1. TaBSe (R-3m), scheme: MBD-FI, parts: layers: HSE06 without dispersion (on r2SCAN+D4's structures) exfoliation energy per unit area from dispersion-uncorrected HSE06 -1.4 meV/Å^2